formula  symmetry  case  functional  film's refractive index n at 365 nm  film's extinction coefficient k at 365 nm
TaNb₂VIr₄Ge₄  Pmm2  gap: HSE06, wavelength: 365, period: 100, width: 27, height: 150  r²SCAN with the gap of HSE06, with independent particles  4.05  2.45